Simulation summary

Compound  Space group  Method  Result
orthorhombic La6RuZn5  Immm  DFT (r2SCAN)  interband contribution to ε_2 at 0.5 eV 89; interband contribution to ε_2 at 0.75 eV 45; interband contribution to ε_2 at 1 eV 34; interband contribution to ε_2 at 1.25 eV 28; interband contribution to ε_2 at 1.5 eV 23; interband contribution to ε_2 at 2 eV 23
monoclinic Gd2AlGe2  C2/c  DFT (r2SCAN)  interband contribution to ε_2 at 3 eV 16; interband contribution to ε_2 at 5 eV 9.8
monoclinic YbThGe2O7  C2  DFT (r2SCAN)  interband contribution to ε_2 at 3 eV 0.29; interband contribution to ε_2 at 5 eV 0.30
tetragonal Ta3Nb4  I4/mmm  DFT (r2SCAN)  interband contribution to ε_2 at 3 eV 19; interband contribution to ε_2 at 5 eV 23
tetragonal NiAlON  P4/nmm  DFT (r2SCAN)  interband contribution to ε_2 at 0.5 eV 23; interband contribution to ε_2 at 0.75 eV 10; interband contribution to ε_2 at 1 eV 5.5; interband contribution to ε_2 at 1.25 eV 3.5; interband contribution to ε_2 at 1.5 eV 3.4; interband contribution to ε_2 at 2 eV 8.5
orthorhombic La2Cu5Zn  Cmcm  DFT (r2SCAN)  interband contribution to ε_2 at 0.5 eV 119; interband contribution to ε_2 at 0.75 eV 65; interband contribution to ε_2 at 1 eV 46; interband contribution to ε_2 at 1.25 eV 31; interband contribution to ε_2 at 1.5 eV 23; interband contribution to ε_2 at 2 eV 12
orthorhombic LaCuSi2  Cmcm  DFT (r2SCAN)  interband contribution to ε_2 at 3 eV 15; interband contribution to ε_2 at 5 eV 9.7
Sc4CTe2S  P2/m  DFT (r2SCAN)  interband contribution to ε_2 at 0.5 eV 22; interband contribution to ε_2 at 0.75 eV 11; interband contribution to ε_2 at 1 eV 14; interband contribution to ε_2 at 1.25 eV 11; interband contribution to ε_2 at 1.5 eV 8.6; interband contribution to ε_2 at 2 eV 7.9
monoclinic NiAuZn3  P2_1/m  DFT (r2SCAN)  interband contribution to ε_2 at 3 eV 15; interband contribution to ε_2 at 5 eV 5.9
Cu2RuGa  P4/mmm  DFT (r2SCAN)  interband contribution to ε_2 at 3 eV 13; interband contribution to ε_2 at 5 eV 6.6
Ba2In2Bi2As  C2/m  r2SCAN+rVV10  interband contribution to ε_2 at 0.5 eV 36; interband contribution to ε_2 at 0.75 eV 18; interband contribution to ε_2 at 1 eV 12; interband contribution to ε_2 at 1.25 eV 11; interband contribution to ε_2 at 1.5 eV 12; interband contribution to ε_2 at 2 eV 9.8
CuZnSe2  Pmn21  DFT (r2SCAN)  interband contribution to ε_2 at 0.5 eV 30; interband contribution to ε_2 at 0.75 eV 15; interband contribution to ε_2 at 1 eV 9.2; interband contribution to ε_2 at 1.25 eV 5.8; interband contribution to ε_2 at 1.5 eV 3.8; interband contribution to ε_2 at 2 eV 1.4
monoclinic CuZnAl  P2_1/m  DFT (r2SCAN)  interband contribution to ε_2 at 0.5 eV 131; interband contribution to ε_2 at 0.75 eV 94; interband contribution to ε_2 at 1 eV 65; interband contribution to ε_2 at 1.25 eV 41; interband contribution to ε_2 at 1.5 eV 40; interband contribution to ε_2 at 2 eV 41
monoclinic Zr2Pd3Cu2  C2/m  DFT (r2SCAN)  interband contribution to ε_2 at 3 eV 19; interband contribution to ε_2 at 5 eV 11
tetragonal Mn2Co2Ir2AlSi  P-4m2  DFT (r2SCAN)  interband contribution to ε_2 at 3 eV 20; interband contribution to ε_2 at 5 eV 11
orthorhombic La2Ga5Al3  Ibam  DFT (r2SCAN)  interband contribution to ε_2 at 3 eV 19; interband contribution to ε_2 at 5 eV 6.3